compound & symmetry & case & method & remark & formation energy with the Fermi level at midgap [eV] \\
\hline
baddeleyite-type tantalum oxide nitride & - & S-on-N substitution (S$_{\mathrm{N}}$), Δμ at the growth limit of lowest defect ΔH$_f$ & r2SCAN with HSE06 band edges & further charges may be stable & 2.38 \\
InPS$_4$ & I$\bar{4}$ & Zn-on-In substitution (Zn$_{\mathrm{In}}$), Δμ at the growth limit of lowest defect ΔH$_f$ & r2SCAN with HSE06 band edges & - & 0.09 \\
petedunnite (CaZnSi$_2$O$_6$) & C2/c & Al-on-Zn substitution (Al$_{\mathrm{Zn}}$), Δμ at the growth limit of lowest defect ΔH$_f$ & r2SCAN with HSE06 band edges & - & -0.34 \\
Ga$_2$TeS$_2$ & Cc & H at an interstitial site (H$_{\mathrm{i}}$), Δμ at the growth limit of lowest defect ΔH$_f$ & r2SCAN+rVV10 with HSE06 band edges & - & 1.12 \\
strontium copper oxide (SrCu$_2$O$_2$) & I4$_1$/amd & vacancy on the Cu sublattice (V$_{\mathrm{Cu}}$), Δμ at the growth limit of lowest defect ΔH$_f$ & r2SCAN with HSE06 band edges & further charges may be stable & 0.41 \\
magnesium cadmium telluride (MgCdTe$_2$) & Cm & Co-on-Mg substitution (Co$_{\mathrm{Mg}}$), at (0.25, 0, 0.75) on Wyckoff site 2a, growth optimized to form this defect & r2SCAN+rVV10 with HSE06 band edges & - & 0.54 \\
CdSbP & C2 & S on P's site, in the growth that favours it most & r2SCAN+rVV10 with HSE06 band edges & - & 1.04 \\
Li3BS3 & Pnma & F on S's site, site 4c at 0.3 0.25 0.16, in the growth that favours it most & r2SCAN with HSE06 band edges & - & 1.68 \\
CuBSeS & Cc & Se on S's site, in the growth that favours it most & r2SCAN with HSE06 band edges & - & 0.13 \\
Cu2BeSiSe4 & I-42m & Be on Cu's site, in the growth that favours it most & r2SCAN with HSE06 band edges & further charges may be stable & 0.94 \\
β-mercury(II) sulfide & F$\bar{4}$3m & F-on-S substitution (F$_{\mathrm{S}}$), Δμ at the growth limit of lowest defect ΔH$_f$ & r2SCAN+rVV10 with HSE06 band edges & - & 0.30 \\
Na$_2$Ga$_2$GeO$_6$ & C2/m & vacancy on the O sublattice (V$_{\mathrm{O}}$), 8j position, fractional coordinates 0.22, 0.16, 0.69, at the defect's most favourable allowed chemical potentials & r2SCAN with HSE06 band edges & further charges may be stable & 1.58 \\
M-terbium orthotantalate & - & N-on-O substitution (N$_{\mathrm{O}}$), 8f site at (0.24, 0.47, 0.21), most favorable growth conditions for the defect & r2SCAN with HSE06 band edges & - & 1.39 \\
indium aluminum arsenide (InAl$_2$As$_3$) & Cc & Al on the In site (Al$_{\mathrm{In}}$), Δμ at the growth limit of lowest defect ΔH$_f$ & r2SCAN+rVV10 with HSE06 band edges & - & 0.07 \\
bismuth copper tungsten oxide (BiCuW$_2$O$_8$) & P$\bar{1}$ & N-on-O substitution (N$_{\mathrm{O}}$), most favourable growth environment for this defect, position 2i, (x, y, z) = (0.46, 0.3, 0.52) & r2SCAN with HSE06 band edges & further charges may be stable & 2.41 \\
BaCuSi$_2$P$_3$ & P2$_1$/m & O-on-P substitution (O$_{\mathrm{P}}$), 4f (0.38, 0.55, 0.25), growth limit minimizing the defect's ΔH$_f$ & r2SCAN with HSE06 band edges & - & 1.97 \\
strontium titanium oxide (Sr$_6$TiO$_8$) & Fm$\bar{3}$m & vacancy on the Ti sublattice (V$_{\mathrm{Ti}}$), Δμ at the growth limit of lowest defect ΔH$_f$ & r2SCAN with HSE06 band edges & - & 1.64 \\
sodium copper sulfide (Na$_2$Cu$_4$S$_3$) & C2/m & native Cu interstitial (Cu$_{\mathrm{i}}$), Δμ at the growth limit of lowest defect ΔH$_f$ & r2SCAN with HSE06 band edges & further charges may be stable & 1.01 \\
Cu$_2$ZnGeSe$_2$S$_2$ & Pmn2$_1$ & Sb-on-Ge substitution (Sb$_{\mathrm{Ge}}$), Δμ at the growth limit of lowest defect ΔH$_f$ & r2SCAN with HSE06 band edges & - & 1.42 \\
diamond (carbon) & - & substitutional Sb (Sb$_{\mathrm{C}}$), Δμ at the growth limit of lowest defect ΔH$_f$ & r2SCAN with HSE06 band edges & further charges may be stable & 15.04 \\
Be$_2$TeSe & I$\bar{4}$2d & vacancy on the Be sublattice (V$_{\mathrm{Be}}$), Δμ at the growth limit of lowest defect ΔH$_f$ & r2SCAN with HSE06 band edges & further charges may be stable & 1.01 \\
Ag$_2$BiSbSe$_4$ & Imma & Te-on-Sb substitution (Te$_{\mathrm{Sb}}$), Δμ at the growth limit of lowest defect ΔH$_f$ & r2SCAN with HSE06 band edges & further charges may be stable & 0.38 \\
anti-CdCl2-type dicesium oxide & - & F-on-O substitution (F$_{\mathrm{O}}$), Δμ at the growth limit of lowest defect ΔH$_f$ & r2SCAN+rVV10 with HSE06 band edges & - & -0.55 \\
hafnium zirconate & P$\bar{1}$ & F-on-O substitution (F$_{\mathrm{O}}$), most favourable growth environment for this defect, position 2i, (x, y, z) = (0.43, 0.17, 0.34) & r2SCAN with HSE06 band edges & further charges may be stable & -1.56 \\
Mg$_2$Ga$_2$SeS$_4$ & P$\bar{3}$m1 & N-on-Se substitution (N$_{\mathrm{Se}}$), Δμ at the growth limit of lowest defect ΔH$_f$ & r2SCAN+rVV10 with HSE06 band edges & further charges may be stable & 2.74 \\
Y$_3$O$_4$Br & Cmcm & Mg-on-Y substitution (Mg$_{\mathrm{Y}}$), 4c site at fractional coordinates (0, 0.38, 0.25), growth optimized for forming this defect & r2SCAN with HSE06 band edges & - & 1.05 \\
dicalcium stannate & Pbam & F-on-O substitution (F$_{\mathrm{O}}$), 4h site at (0.14, 0.81, 0.5), under the most favorable growth conditions for the defect & r2SCAN with HSE06 band edges & - & -0.08 \\
4H-carborundum & - & Be-on-C substitution (Be$_{\mathrm{C}}$), at (0, 0, 0.19) on Wyckoff site 2a, growth optimized to form this defect & r2SCAN with HSE06 band edges & further charges may be stable & 5.36 \\
silver magnesium indium sulfide (AgMg$_2$InS$_4$) & I$\bar{4}$2m & vacancy on the In sublattice (V$_{\mathrm{In}}$), Δμ at the growth limit of lowest defect ΔH$_f$ & r2SCAN with HSE06 band edges & further charges may be stable & 3.03 \\
diopside (calcium magnesium disilicate) & - & Pr-on-Ca substitution (Pr$_{\mathrm{Ca}}$), Δμ at the growth limit of lowest defect ΔH$_f$ & r2SCAN with HSE06 band edges & - & -0.49 \\
magnesium zinc sulfide (Mg$_3$ZnS$_4$) & P$\bar{4}$3m & Mg on the Zn site (Mg$_{\mathrm{Zn}}$), Δμ at the growth limit of lowest defect ΔH$_f$ & r2SCAN with HSE06 band edges & - & -0.05 \\
HfI4 & C2/c & Sc on Hf's site, in the growth that favours it most & r2SCAN+rVV10 with HSE06 band edges & further charges may be stable & 1.14 \\